With SCAN, we obtain for ordered Ga$_{0.25}$In$_{0.75}$N (P3m1) a unit-cell volume of 116.1 Å³, a number of atoms in the cell of 8 and a volume per atom of 14.51 Å³. Calculations on Cd$_5$ZnS$_3$Se$_3$ (P3m1) with DFT-PBEsol yield a unit cell volume (12 atoms) of 306.2 Å³.